{"formula": "lanthanum tin oxide La10Sn4O3", "sg": "I4/mmm", "xc": "r²SCAN", "transition temperature T_c calculated with μ* set to 0.10 [K]": 4.0, "transition temperature T_c calculated with μ* set to 0.16 [K]": 2.1}
{"formula": "intermetallic V3Rh4Ga", "sg": "P21", "xc": "r²SCAN", "mean net atomic charge of V from Bader analysis [e]": 1.14, "mean net atomic charge of Rh from Bader analysis [e]": -0.95, "mean net atomic charge of Ga from Bader analysis [e]": 0.37}
{"formula": "Rh3GeBi2", "sg": "Cmc21", "xc": "rev-vdW-DF2", "remark": "doubtful: it includes the strain energy of another functional's geometry", "enthalpy of formation [eV/atom]": -0.02}
{"formula": "lithium manganese chloride Li2MnCl5", "sg": "Cm", "xc": "HSE06", "calculated lowest direct bandgap [eV]": 2.53}
{"formula": "Pca21 CoAsS(010) on Fm-3m K2O(111)", "xc": "r2SCAN+rVV10", "work of separation W_sep [J/m2]": 0.50, "shortest interatomic distance across the interface [Å]": 3.07, "interface dipole [eV]": 2.83}
{"formula": "yttrium hafnium sulfide Y2HfS5", "sg": "Cmcm", "xc": "r2SCAN+rVV10", "electron effective mass along a [m₀]": 0.46, "m_e* along b [m₀]": 0.85, "c-axis electron effective mass [m₀]": 0.86}
{"formula": "intermetallic MgPd2", "sg": "Pnma", "xc": "r²SCAN", "elastic shear modulus [GPa]": 43.5, "modulus of elasticity [GPa]": 117, "Poisson ratio (ν)": 0.35, "density [g/cm3]": 8.59, "bulk modulus of elasticity [GPa]": 127, "universal anisotropy index A^U": 1.7}
{"formula": "C12H24N3O12Sm", "sg": "R3", "xc": "r2SCAN+rVV10", "remark": "4f levels left out", "calculated lowest direct bandgap [eV]": 5.50}